[r²SCAN] K3Y2ScO6 (C2/m): unit cell volume = 365.3 Å³, number of formula units Z = 2, volume per atom = 15.22 Å³
[vdW-DF2] thortveitite-type In2Si2O7: unit cell volume (Z = 2) = 286.4 Å³
[PET-OMat-S (machine-learned potential)] AlNiIrZr (F-43m, no. 216): unit cell volume = 245.8 Å³, number of formula units Z = 4, volume per atom = 15.36 Å³
[PET-OMat-S (machine-learned potential)] Pb4Zr2Sb2O13 (Imm2): unit cell volume = 629.5 Å³, number of formula units Z = 2, volume per atom = 14.99 Å³